According to r²SCAN with HSE06 band edges, the N self-interstitial (N_i) in Ga1 La2 N3 (C2/c) (in equilibrium with the host's decomposition products) (remark: further charges may be stable) has a formation energy E_f of the defect with charge -3 for a Fermi level at the top of the valence band of 8.83 eV.
At the r²SCAN+rVV10 with HSE06 band edges level, the Dy self-interstitial (Dy_i) in Dy1 K1 S2 (R-3m) (at the allowed chemical potentials that minimize its formation energy) (remark: further charges may be stable) shows a formation energy E_f of the defect with charge 0 for a Fermi level at the top of the valence band of 4.70 eV.
According to r²SCAN with HSE06 band edges, Co at the Mg position (Co_Mg) in Cu2 Mg1 S1 Se3 Si1 (Cm) (at the allowed chemical potentials that minimize its formation energy) has a formation energy E_f of the defect with charge +1 for a Fermi level at the top of the valence band of 0.64 eV, a formation energy E_f of the defect with charge 0 for a Fermi level at the top of the valence band of 0.38 eV, a formation energy E_f of the defect with charge -1 for a Fermi level at the top of the valence band of 1.90 eV and a formation energy E_f of the defect with charge -2 for a Fermi level at the top of the valence band of 4.71 eV.
At the r²SCAN+rVV10 with HSE06 band edges level, a vacant Cs site (Va_Cs) in Cs1 Hg1 Li1 S2 (Cmme) (at the allowed chemical potentials that minimize its formation energy) (remark: further charges may be stable) shows a formation energy E_f of the defect with charge 0 for a Fermi level at the top of the valence band of 1.67 eV and a formation energy E_f of the defect with charge -1 for a Fermi level at the top of the valence band of 2.42 eV.
According to r²SCAN+rVV10 with HSE06 band edges, the Se self-interstitial (Se_i) in Cd1 Se4 Zn3 (P-4m2) (at the allowed chemical potentials that minimize its formation energy) has a formation energy E_f of the defect with charge +2 for a Fermi level at the top of the valence band of 1.75 eV, a formation energy E_f of the defect with charge +1 for a Fermi level at the top of the valence band of 1.52 eV, a formation energy E_f of the defect with charge 0 for a Fermi level at the top of the valence band of 1.75 eV, a formation energy E_f of the defect with charge -1 for a Fermi level at the top of the valence band of 4.54 eV and a formation energy E_f of the defect with charge -2 for a Fermi level at the top of the valence band of 6.67 eV.
At the r²SCAN with HSE06 band edges level, a vacant O site (Va_O) in Bi1 O7 Y3 (P-1) (Wyckoff position 2i (0.45, 0.36, 0.66), chemical potentials set by the decomposition products) (remark: further charges may be stable) shows a formation energy E_f of the defect with charge +2 for a Fermi level at the top of the valence band of -2.41 eV, a formation energy E_f of the defect with charge +1 for a Fermi level at the top of the valence band of -0.37 eV and a formation energy E_f of the defect with charge 0 for a Fermi level at the top of the valence band of 1.34 eV.
According to r²SCAN+rVV10 with HSE06 band edges, the H interstitial (H_i) in Ba1 Cu1 Sc1 Se1 Te2 (Cmcm) (at the allowed chemical potentials that minimize its formation energy) (remark: further charges may be stable) has a formation energy E_f of the defect with charge +1 for a Fermi level at the top of the valence band of 1.43 eV, a formation energy E_f of the defect with charge 0 for a Fermi level at the top of the valence band of 2.12 eV and a formation energy E_f of the defect with charge -1 for a Fermi level at the top of the valence band of 2.71 eV.
At the r²SCAN+rVV10 with HSE06 band edges level, F at the Se position (F_Se) in Cd2 Hg1 Se1 Te2 (Cmc21) (at the allowed chemical potentials that minimize its formation energy) shows a formation energy E_f of the defect with charge +1 for a Fermi level at the top of the valence band of 0.39 eV and a formation energy E_f of the defect with charge -1 for a Fermi level at the top of the valence band of 2.05 eV.
At the r²SCAN with HSE06 band edges level, O at the P position (O_P) in CuAu-ordered InGaP2 (P-4m2) (at the allowed chemical potentials that minimize its formation energy) (remark: further charges may be stable) shows a formation energy E_f of the defect with charge +1 for a Fermi level at the top of the valence band of 1.02 eV, a formation energy E_f of the defect with charge 0 for a Fermi level at the top of the valence band of 2.08 eV, a formation energy E_f of the defect with charge -1 for a Fermi level at the top of the valence band of 3.07 eV and a formation energy E_f of the defect with charge -2 for a Fermi level at the top of the valence band of 5.57 eV.
According to r²SCAN with HSE06 band edges, As on the S site (As_S) in sinnerite (Cu6As4S9) (at (0.25, 0.49, 1.01) on Wyckoff site 1a, growth optimized to form this defect) has a formation energy E_f of the defect with charge 0 for a Fermi level at the top of the valence band of 0.66 eV and a formation energy E_f of the defect with charge -1 for a Fermi level at the top of the valence band of 0.70 eV.
At the r²SCAN with HSE06 band edges level, N at the Ge position (N_Ge) in Ge5 Si11 (Cm) (at (0.53, 0, 0.61) on Wyckoff site 2a, growth optimized to form this defect) shows a formation energy E_f of the defect with charge +1 for a Fermi level at the top of the valence band of 3.59 eV, a formation energy E_f of the defect with charge 0 for a Fermi level at the top of the valence band of 3.68 eV and a formation energy E_f of the defect with charge -1 for a Fermi level at the top of the valence band of 4.40 eV.
According to r²SCAN with HSE06 band edges, interstitial Bi in LuBiO3 (Pnma) (in the growth that favours it most) (remark: further charges may be stable) has a formation energy E_f of the defect with charge +5 for a Fermi level at the top of the valence band of -0.24 eV, a formation energy E_f of the defect with charge +4 for a Fermi level at the top of the valence band of 0.21 eV, a formation energy E_f of the defect with charge +3 for a Fermi level at the top of the valence band of 0.61 eV, a formation energy E_f of the defect with charge +2 for a Fermi level at the top of the valence band of 2.46 eV and a formation energy E_f of the defect with charge +1 for a Fermi level at the top of the valence band of 4.23 eV.